Calculated properties

[r2SCAN] W2IrB2 (space group Immm): theoretical band gap = 0.00 eV
[r2SCAN] wurtz-stannite Li₂CdSiS₄: switching energy barrier ΔE (upper limit) = 197 meV atom⁻¹, upper bound on the polar well depth = 197 meV atom⁻¹, intrinsic coercive field Ec (upper bound) = 47.9 MV/cm, energy difference ΔE (non-polar reference minus polar structure) = 197 meV atom⁻¹
[r2SCAN+rVV10] NiP2S6 (space group C2), at 600 K: frequency below which phonons contribute 50% of κL in 100 nm grains = 62 cm⁻¹, frequency below which phonons contribute 90% of κL in 100 nm grains = 125 cm⁻¹
[HSE06] Sr₂AgInAsPH₂ (space group R3m): theoretical minimum direct energy gap = 0.45 eV
[r2SCAN] CrMnRu₂ (space group Amm2): volume per atom = 13.3 Å³ per atom
[r2SCAN] NaCu₃V₄O₁₂ (space group Im3̄): B0 = 238 GPa
[r2SCAN] CoTe (space group P6₃/mmc): Vzz at the Co nucleus = 2.44 ×10²¹ V/m², η of the EFG at Co = 0.46, abs(CQ) for Co = 24.8 MHz, Co NQR frequency ν_NQR (highest line) = 5.20 MHz, Vzz at the Te nucleus = -12.6 ×10²¹ V/m², η of the EFG at Te = 0.90
[r2SCAN] AgMoO₂(PO₄) (space group P2₁/c): B/G = 2.29, longitudinal elastic wave velocity (vl) = 4.88 km s⁻¹, sound velocity vT (shear mode) = 2.56 km s⁻¹, average acoustic velocity = 2.87 km s⁻¹, Debye temperature θD = 366 K, minimum phonon thermal conductivity = 1.0 W m⁻¹ K⁻¹
[PBEsol] V₃Cr (space group P4/mmm): volume per atom = 12.4 Å³ per atom
[r2SCAN + SOC] SrNi₂Ir (space group R3̄m): spin contribution to the magnetization = 0.13 T
[r2SCAN] Ni₆AlAs (space group P4/mmm): N(EF) = 0.58 per eV per atom
[r2SCAN+rVV10] Sr₂ZnP₂ (space group Ibam): closest Zn–P contact distance = 2.47 Å, closest Sr–Zn contact distance = 3.07 Å
[r2SCAN+rVV10 shifted to the HSE06 gap] C₈H₈EuNO₉ (space group P1̄): theoretical absorption onset relative to the band gap = 0.00 eV, E_onset (direct absorption, α = 10/μm) = 5.86 eV, coefficient of direct absorption for 589 nm light = 0.00 per μm, theoretical maximum power conversion efficiency of a 0.5 μm thick solar cell from direct absorption = 8.4 %
[PBE0] monoclinic HfO₂ (space group P2₁/c), Sr-Sr pair (Sr_Hf–Sr_Hf) (remark: the host may rearrange around Sr_Hf–Sr_Hf(0); the host may rearrange around Sr_Hf–Sr_Hf(-2)): E(0/2−) - E_VBM = 1.64 eV
[r2SCAN+rVV10] WMoTe3Se (space group P3m1), at 300 K: median group velocity of heat-carrying phonons along the direction of lowest thermal conductivity = 1.3 km s⁻¹, median relaxation time of heat-carrying phonons along the lowest-κ direction = 130 ps
[r2SCAN+rVV10] amorphous Zn80In20 oxide (remark: a learned potential made the glass; this method failed its lab check; its conductivities tend to be low): vibrational thermal conductivity at 600 K in the Allen–Feldman model = 0.873 W m⁻¹ K⁻¹